First-principles data

C₁₀H₁₂MnN₆O₂Se₂ (P2₁/c)
functional: HSE06 hybrid DFT
computed electronic band gap: 3.3 eV

Mn(OH)2 (P-3m1)
functional: r²SCAN+U+rVV10
vertical distance between the top and bottom atoms of a layer: 4.06 Å
layer strain upon isolation from the bulk: -0.2 %
d_interlayer (bulk): 4.59 Å
shortest interlayer contact distance d_min: 1.98 Å

Pb8Se3Te5 (P2/m)
functional: DFT (PBEsol)
enthalpy of formation: -0.4 eV per atom

Cr₂PdPt₉ (P4/mmm)
functional: r2SCAN meta-GGA
density of states at the Fermi level with spin-orbit coupling: 1.24 per eV per atom